Simulation summary

Calculations on LaRh2Si2 (space group I4/mmm) with r²SCAN (remark: metallic, and in good metals electrons carry most of the heat) yield an electronic contribution to the thermal conductivity at 300 K (Wiedemann–Franz law) of 31 W m-1 K-1, a B/G ratio of 1.58, a longitudinal wave velocity of 5.65 km/s, a transverse sound velocity of 3.31 km/s, an average acoustic velocity of 3.67 km/s, a Debye temperature θ_D of 420 K and a minimum phonon thermal conductivity of 1.0 W m-1 K-1. As measured, LaRh2Si2 (I4/mmm) has a Debye temperature of 330 K.

With r²SCAN, we obtain for rhombohedral nickel carbide (remark: metallic, and in good metals electrons carry most of the heat) an electronic contribution to the thermal conductivity at 300 K (Wiedemann–Franz law) of 26 W m-1 K-1, a B/G ratio of 3.04, a longitudinal wave velocity of 6.19 km/s, a transverse sound velocity of 2.96 km/s, an average acoustic velocity of 3.33 km/s, a Debye temperature θ_D of 466 K and a minimum phonon thermal conductivity of 1.5 W m-1 K-1.

With r²SCAN, we obtain for AlW (space group No. 129) (remark: metallic, and in good metals electrons carry most of the heat) an electronic contribution to the thermal conductivity at 300 K (Wiedemann–Franz law) of 52 W m-1 K-1, a B/G ratio of 1.61, a longitudinal wave velocity of 5.66 km/s, a transverse sound velocity of 3.30 km/s, an average acoustic velocity of 3.66 km/s, a Debye temperature θ_D of 438 K and a minimum phonon thermal conductivity of 1.1 W m-1 K-1.

Calculations on AlLuRh (space group No. 62) with r²SCAN (remark: metallic, and in good metals electrons carry most of the heat) yield an electronic contribution to the thermal conductivity at 300 K (Wiedemann–Franz law) of 19 W m-1 K-1, a B/G ratio of 3.08, a longitudinal wave velocity of 4.37 km/s, a transverse sound velocity of 2.08 km/s, an average acoustic velocity of 2.34 km/s, a Debye temperature θ_D of 265 K and a minimum phonon thermal conductivity of 0.69 W m-1 K-1.

With r²SCAN, we obtain for AlBTa2 (space group No. 194) (remark: metallic, and in good metals electrons carry most of the heat) an electronic contribution to the thermal conductivity at 300 K (Wiedemann–Franz law) of 60 W m-1 K-1, a B/G ratio of 1.43, a longitudinal wave velocity of 5.63 km/s, a transverse sound velocity of 3.39 km/s, an average acoustic velocity of 3.75 km/s, a Debye temperature θ_D of 453 K and a minimum phonon thermal conductivity of 1.1 W m-1 K-1.

Calculations on Cu2In (space group No. 227) with r²SCAN (remark: metallic, and in good metals electrons carry most of the heat) yield an electronic contribution to the thermal conductivity at 300 K (Wiedemann–Franz law) of 100 W m-1 K-1, a B/G ratio of 2.15, a longitudinal wave velocity of 4.60 km/s, a transverse sound velocity of 2.47 km/s, an average acoustic velocity of 2.75 km/s, a Debye temperature θ_D of 335 K and a minimum phonon thermal conductivity of 0.89 W m-1 K-1.

With r²SCAN, we obtain for GaMnNi2 (space group No. 139) (remark: metallic, and in good metals electrons carry most of the heat) an electronic thermal conductivity at 300 K from the Wiedemann–Franz law (PBEsol) of 99 W m-1 K-1, a B/G ratio of 2.39, a longitudinal wave velocity of 5.55 km/s, a transverse sound velocity of 2.88 km/s, an average acoustic velocity of 3.22 km/s, a Debye temperature θ_D of 419 K and a minimum phonon thermal conductivity of 1.2 W m-1 K-1.

With r²SCAN, we obtain for Sc2SeTe (space group No. 194) (remark: metallic, and in good metals electrons carry most of the heat) an electronic contribution to the thermal conductivity at 300 K (Wiedemann–Franz law) of 19 W m-1 K-1, a B/G ratio of 1.83, a longitudinal wave velocity of 5.01 km/s, a transverse sound velocity of 2.82 km/s, an average acoustic velocity of 3.13 km/s, a Debye temperature θ_D of 330 K and a minimum phonon thermal conductivity of 0.74 W m-1 K-1.

With r²SCAN, we obtain for HfNi6Ta (space group No. 187) (remark: metallic, and in good metals electrons carry most of the heat) an electronic contribution to the thermal conductivity at 300 K (Wiedemann–Franz law) of 31 W m-1 K-1, a B/G ratio of 2.38, a longitudinal wave velocity of 5.37 km/s, a transverse sound velocity of 2.79 km/s, an average acoustic velocity of 3.12 km/s, a Debye temperature θ_D of 403 K and a minimum phonon thermal conductivity of 1.1 W m-1 K-1.

With r²SCAN, we obtain for AgCu3 (space group No. 129) (remark: metallic, and in good metals electrons carry most of the heat) an electronic contribution to the thermal conductivity at 300 K (Wiedemann–Franz law) of 290 W m-1 K-1, a B/G ratio of 3.39, a longitudinal wave velocity of 4.54 km/s, a transverse sound velocity of 2.09 km/s, an average acoustic velocity of 2.35 km/s, a Debye temperature θ_D of 299 K and a minimum phonon thermal conductivity of 0.88 W m-1 K-1.

With r²SCAN, we obtain for Al5MgY6 (space group No. 65) (remark: metallic, and in good metals electrons carry most of the heat) an electronic contribution to the thermal conductivity at 300 K (Wiedemann–Franz law) of 27 W m-1 K-1, a B/G ratio of 1.54, a longitudinal wave velocity of 5.41 km/s, a transverse sound velocity of 3.19 km/s, an average acoustic velocity of 3.54 km/s, a Debye temperature θ_D of 366 K and a minimum phonon thermal conductivity of 0.79 W m-1 K-1.